Calculated properties

Task: estimate the r2SCAN+rVV10 result for TiSiSe4 (#63).
Answer: ΔHf -0.7 eV atom⁻¹

Task: estimate the HSE06 result for Ce(HPO3)2 (#164).
Answer: computed direct gap Eg^dir 3.24 eV

Q: What does r2SCAN give for Li2Cd2Zn (#166)?
A: The total solar absorptance of a smooth, flat surface is 29 %, the plasmonic FOM (−Re ε/Im ε) at 250 nm is 2.07, the optical reflectivity at a wavelength of 250 nm is 73 %, the visible light transmission (VLT) at 10 nm film thickness is 33 % and the reflectance difference between polarizations at 250 nm is 3 points.

Q: What does golden-rule ionisation rates on PBE orbitals with energies matched to HSE06 give for 1.8 µm of GaP, doped to 1e16 cm⁻³?
A: The electron ionization threshold energy is 3.66 eV.

Task: estimate the LDA result for Ag2PtCl6 (#162).
Answer: computed direct gap Eg^dir 1.06 eV

Task: estimate the r2SCAN result for Ba4PbBiO8 (#12).
Answer: ρ 7.16 g/cm³, energy above the convex hull of competing phases 2 meV/atom, cohesive energy 4.79 eV atom⁻¹ and density of states at the Fermi energy 0.12 per eV per atom

Task: estimate the PBEsol result for Sc2AlN3 (#164) ((10-10) plane strained biaxially by +1%) (remark: without LO-TO splitting).
Answer: highest phonon wavenumber at q = 0 (without LO–TO splitting) 688 cm⁻¹

Q: What does r2SCAN give for Ba2CaBN3 (P4/mmm)?
A: The ρ is 4.59 g/cm³ and the cohesive energy is 4.83 eV atom⁻¹.

In experiments on TeO2 (P41212), the refractive index is 2.35. In experiments on TeO2 (tellurite, Pbca), the size of the birefringence is 0.35 (single crystal, at 671 nm).
Task: estimate the HSE06, of the electrons alone, at long wavelengths result for TeO2 (#43).
Answer: Δn 0.425 and refractive index 2.012

Q: What does LDA give for BSb (#42)?
A: The mean atomic volume is 22 Å3/atom.

Q: What does r2SCAN+U give for Ba2Bi2NiO6 (#37)?
A: The ρ is 6.98 g/cm³ and the energy above the convex hull of competing phases is 88 meV/atom.

Task: estimate the r2SCAN result for GdRh3 (R-3m).
Answer: ΔHf -0.6 eV atom⁻¹

Task: estimate the MACE-MPA-0 (machine-learned potential) result for AuCuSn2 (#164).
Answer: ΔHf -0.1 eV atom⁻¹

Task: estimate the r2SCAN result for Ac2IrHg (#160).
Answer: mean atomic volume 33 Å3/atom

Q: What does r2SCAN give for Cs2AgCl (#123)?
A: The ρ is 4.32 g/cm³, the energy above the convex hull of competing phases is 67 meV/atom and the cohesive energy is 2.44 eV atom⁻¹.

Q: What does r2SCAN give for Ra2MgPdH6 (#225)?
A: The computed VBM–CBM gap is 0.0 eV.